Computed values

formula & symmetry & theory & unit cell volume [Å³] & number of formula units Z \\
\hline
ZnCd5S4Te2 & P1 & hybrid DFT (HSE06) & 328.3 & 1 \\